Computed values

Crystal  Symmetry  Theory  Remark  Result
HgZnS2  I-42d  r2SCAN  -  conventional cell volume 360.0 Å³; number of atoms in the cell 16
HgSe2Zn  P3m1  Stillinger-Weber (force field)  -  conventional cell volume (4 atoms) 101.1 Å³
CaCl6Li2Mg  R3  PBEsol  -  conventional cell volume (hexagonal axes, Z = 3) 632.9 Å³
Al5As6In  P3m1  PBEsol  doubtful  conventional cell volume (Z = 1) 284.9 Å³; volume per atom 23.74 Å³
WMnFeGa  P4222  r2SCAN  -  conventional cell volume 200.1 Å³; number of formula units Z 4
PSc5Se4  I4/m  r2SCAN+rVV10  -  conventional cell volume (Z = 2) 399.0 Å³; volume per atom 19.95 Å³
AsBiCa4Mg2Sb2  Pm  r2SCAN  -  conventional cell volume 289.7 Å³; number of formula units Z 1
rocksalt scandium arsenide  Fm-3m  PBEsol  -  conventional cell volume (Z = 4) 158.4 Å³
rocksalt strontium telluride  -  MACE-MPA-0 (machine-learned potential)  -  conventional cell volume (Z = 4) 302.9 Å³
K2MoBr4F2  I4/mmm  r2SCAN+rVV10  -  conventional cell volume 471.4 Å³; number of atoms in the cell 18; volume per atom 26.19 Å³
Mo4N3  Imm2  r2SCAN  -  conventional cell volume 152.5 Å³; number of atoms in the cell 14
GeSb2Se2Te2  I-4m2  revPBE  -  conventional cell volume 436.9 Å³; number of atoms in the cell 14